DFT results

Task: estimate the r²SCAN+SOC result for wurtzite InAs (space group P63mc, hexagonal).
Answer: unit cell volume 113.9 Å³, number of formula units Z 2 and volume per atom 28.47 Å³

Task: estimate the DFT-PBEsol result for Cd6Sn2S7Se (space group P3m1, trigonal).
Answer: unit cell volume 432.7 Å³ and number of atoms in the cell 16

Task: estimate the DFT-r2SCAN result for InHfS2 (space group R-3m, rhombohedral).
Answer: unit cell volume (hexagonal axes, 12 atoms) 294.0 Å³

Q: What does PET-OMat-S (machine-learned potential) give for PdBe5 (space group F-43m, cubic)?
A: The volume of the unit cell is 214.2 Å³, the number of formula units Z is 4 and the volume per atom is 8.926 Å³.

Q: What does DFT (LDA) give for Al2SeS (space group P3m1, trigonal)?
A: The cell volume is 178.1 Å³, the number of atoms in the cell is 8 and the volume per atom is 22.26 Å³.

Task: estimate the PET-OMat-S (machine-learned potential) result for InAg2Y (space group Fm-3m, cubic).
Answer: conventional cell volume 342.8 Å³ and number of atoms in the cell 16

Task: estimate the DFT-PBEsol result for AlZn3 (space group R-3m).
Answer: unit-cell volume (hexagonal axes) 177.0 Å³ and number of atoms in the cell 12

Q: What does rev-vdW-DF2 give for Pb4C3Ge (space group P63mc, hexagonal)?
A: The unit-cell volume is 351.2 Å³, the number of formula units Z is 2 and the volume per atom is 21.95 Å³.

Q: What does DFT-r2SCAN give for IrBa2O4 (space group C2/c, monoclinic)?
A: The unit cell volume (84 atoms) is 1351 Å³ and the volume per atom is 16.08 Å³.

Task: estimate the HISS+SOC result for Zr3Al (space group P-6m2, hexagonal).
Answer: cell volume (Z = 1) 88.82 Å³

Q: What does r²SCAN+rVV10 give for MgNa2GeTe4 (space group I-42m, tetragonal)?
A: The unit cell volume (16 atoms) is 566.2 Å³ and the volume per atom is 35.39 Å³.

Q: What does PET-OMat-S (machine-learned potential) give for SnCu6 (space group R-3m, rhombohedral)?
A: The cell volume V (hexagonal axes, Z = 3) is 281.1 Å³.